First-principles data

Crystal	Symmetry	System	Method	Result	lab value
CaSr<sub>5</sub>Te<sub>6</sub>	C2/m	at 600 K	r2SCAN+rVV10	lattice thermal conductivity (a) 3.4 W/(m K); lattice thermal conductivity (b) 3.1 W/(m K); lattice thermal conductivity (c) 3.4 W/(m K)	-
SrFePO<sub>4</sub>F<sub>2</sub>	P2<sub>1</sub>/c	at 300 K	r2SCAN+U	lattice thermal conductivity (a) 1.6 W/(m K); lattice thermal conductivity (b) 0.86 W/(m K); lattice thermal conductivity (c) 1.7 W/(m K)	-
K<sub>2</sub>Co<sub>3</sub>V<sub>2</sub>O<sub>10</sub>H<sub>2</sub>	C2/m	at 300 K	r2SCAN+U	lattice thermal conductivity 3.4 W/(m K); isotopically pure lattice thermal conductivity 3.4 W/(m K); lattice thermal conductivity in 100 nm grains 2.5 W/(m K); lattice thermal diffusivity 1.4 mm²/s; isochoric heat capacity 2.48 MJ/(m³ K); heat capacity weighted anharmonic linewidth percent of frequency 3.4	-
beta-V2O5	P21/m	at 300 K	r2SCAN+rVV10	lattice thermal conductivity (a) 6.7 W/(m K); lattice thermal conductivity (b) 12 W/(m K); lattice thermal conductivity (c) 2.2 W/(m K)	V2O5 (Pmmn): thermal conductivity 4.4 W/(m K) (298 K)
Mn5CrO12	C2/m	at 600 K	r2SCAN+U+rVV10	lattice thermal conductivity 24 W/(m K); isotopically pure lattice thermal conductivity 24 W/(m K); lattice thermal conductivity in 100 nm grains 18 W/(m K); lattice thermal diffusivity 6.6 mm²/s; isochoric heat capacity 3.58 MJ/(m³ K); heat capacity weighted anharmonic linewidth percent of frequency 1.4	-
YSi<sub>3</sub>N<sub>5</sub>	P2<sub>1</sub>2<sub>1</sub>2<sub>1</sub>	at 600 K	r2SCAN	lattice thermal conductivity (a) 3.0 W/(m K); lattice thermal conductivity (b) 2.9 W/(m K); lattice thermal conductivity (c) 2.4 W/(m K)	-
tungsten difluoride dioxide	Cmcm	at 300 K	r2SCAN+rVV10	lattice thermal conductivity 6.8 W/(m K); isotopically pure lattice thermal conductivity 6.9 W/(m K); lattice thermal conductivity in 100 nm grains 5.9 W/(m K); lattice thermal diffusivity 2.7 mm²/s; isochoric heat capacity 2.49 MJ/(m³ K); heat capacity weighted anharmonic linewidth percent of frequency 2.1	-
Ba2LuInSe5	Cmc21	at 600 K	r2SCAN+rVV10	lattice thermal conductivity 0.91 W/(m K); isotopically pure lattice thermal conductivity 0.92 W/(m K); lattice thermal conductivity in 100 nm grains 0.78 W/(m K); lattice thermal diffusivity 0.65 mm²/s; isochoric heat capacity 1.40 MJ/(m³ K); heat capacity weighted anharmonic linewidth percent of frequency 3.4	-
PtAc<sub>2</sub>RaO<sub>5</sub>	P4/mbm	at 300 K	r2SCAN	lattice thermal conductivity 2.6 W/(m K); isotopically pure lattice thermal conductivity 2.7 W/(m K); lattice thermal conductivity in 100 nm grains 2.1 W/(m K); lattice thermal diffusivity 1.3 mm²/s; isochoric heat capacity 2.09 MJ/(m³ K); heat capacity weighted anharmonic linewidth percent of frequency 2.6	-
Zr<sub>2</sub>La<sub>2</sub>O<sub>5</sub>S<sub>2</sub>	I4/mmm	at 600 K	r2SCAN	lattice thermal conductivity (a) 4.6 W/(m K); lattice thermal conductivity (b) 4.6 W/(m K); lattice thermal conductivity (c) 2.2 W/(m K)	-
ZnCoSnO4	Imma	at 300 K	r2SCAN+U	lattice thermal conductivity (a) 19 W/(m K); lattice thermal conductivity (b) 25 W/(m K); lattice thermal conductivity (c) 20 W/(m K)	-
HfYSbO<sub>6</sub>	P-31c	at 300 K	r2SCAN	lattice thermal conductivity (a) 9.4 W/(m K); lattice thermal conductivity (b) 9.4 W/(m K); lattice thermal conductivity (c) 6.9 W/(m K)	-
Ni<sub>2</sub>CaO<sub>4</sub>	P2/c	at 600 K	r2SCAN+U	lattice thermal conductivity (a) 3.6 W/(m K); lattice thermal conductivity (b) 5.2 W/(m K); lattice thermal conductivity (c) 3.2 W/(m K)	-
La<sub>2</sub>N<sub>2</sub>S	C2/c	at 300 K	r2SCAN	lattice thermal conductivity 3.4 W/(m K); isotopically pure lattice thermal conductivity 3.4 W/(m K); lattice thermal conductivity in 100 nm grains 2.4 W/(m K); lattice thermal diffusivity 1.9 mm²/s; isochoric heat capacity 1.82 MJ/(m³ K); heat capacity weighted anharmonic linewidth percent of frequency 2.3	-
β-nickel oxalate	-	at 300 K	r2SCAN+U	lattice thermal conductivity 8.0 W/(m K); isotopically pure lattice thermal conductivity 8.1 W/(m K); lattice thermal conductivity in 100 nm grains 5.9 W/(m K); lattice thermal diffusivity 3.3 mm²/s; isochoric heat capacity 2.47 MJ/(m³ K); heat capacity weighted anharmonic linewidth percent of frequency 1.6	-
Lu7YO12	I212121	at 300 K	r2SCAN	lattice thermal conductivity 12 W/(m K); isotopically pure lattice thermal conductivity 12 W/(m K); lattice thermal conductivity in 100 nm grains 5.1 W/(m K); lattice thermal diffusivity 4.9 mm²/s; isochoric heat capacity 2.39 MJ/(m³ K); heat capacity weighted anharmonic linewidth percent of frequency 1.3	-
Ho<sub>2</sub>O<sub>2</sub>Se	P-3m1	at 300 K	r2SCAN	lattice thermal conductivity 16 W/(m K); isotopically pure lattice thermal conductivity 16 W/(m K); lattice thermal conductivity in 100 nm grains 9.7 W/(m K); lattice thermal diffusivity 7.4 mm²/s; isochoric heat capacity 2.12 MJ/(m³ K); heat capacity weighted anharmonic linewidth percent of frequency 1.0	-
silicon ditelluride	P2<sub>1</sub>/c	at 600 K	r2SCAN+rVV10	lattice thermal conductivity 0.70 W/(m K); isotopically pure lattice thermal conductivity 0.71 W/(m K); lattice thermal conductivity in 100 nm grains 0.62 W/(m K); lattice thermal diffusivity 0.59 mm²/s; isochoric heat capacity 1.20 MJ/(m³ K); heat capacity weighted anharmonic linewidth percent of frequency 2.3	-
Y<sub>2</sub>LaCs<sub>3</sub>S<sub>6</sub>	C2/m	at 300 K	r2SCAN+rVV10	lattice thermal conductivity (a) 3.1 W/(m K); lattice thermal conductivity (b) 2.7 W/(m K); lattice thermal conductivity (c) 2.2 W/(m K)	-
MnLa<sub>4</sub>Si<sub>3</sub>O<sub>13</sub>	P6<sub>3</sub>	at 300 K	r2SCAN+U	lattice thermal conductivity 1.9 W/(m K); isotopically pure lattice thermal conductivity 1.9 W/(m K); lattice thermal conductivity in 100 nm grains 1.6 W/(m K); lattice thermal diffusivity 0.82 mm²/s; isochoric heat capacity 2.28 MJ/(m³ K); heat capacity weighted anharmonic linewidth percent of frequency 2.9	-
BiCu<sub>2</sub>O<sub>6</sub>As	Pnma	at 600 K	r2SCAN	lattice thermal conductivity (a) 1.2 W/(m K); lattice thermal conductivity (b) 2.6 W/(m K); lattice thermal conductivity (c) 1.1 W/(m K)	-
YHSe	P-6m2	at 300 K	r2SCAN	lattice thermal conductivity (a) 25 W/(m K); lattice thermal conductivity (b) 25 W/(m K); lattice thermal conductivity (c) 30 W/(m K)	-
iridarsenite (iridium diarsenide)	-	at 600 K	r2SCAN	lattice thermal conductivity (a) 13 W/(m K); lattice thermal conductivity (b) 15 W/(m K); lattice thermal conductivity (c) 15 W/(m K)	-
strontium nickel molybdate	I4/m	at 300 K	r2SCAN+U	lattice thermal conductivity 2.6 W/(m K); isotopically pure lattice thermal conductivity 2.6 W/(m K); lattice thermal conductivity in 100 nm grains 2.4 W/(m K); lattice thermal diffusivity 0.95 mm²/s; isochoric heat capacity 2.71 MJ/(m³ K); heat capacity weighted anharmonic linewidth percent of frequency 3.5	-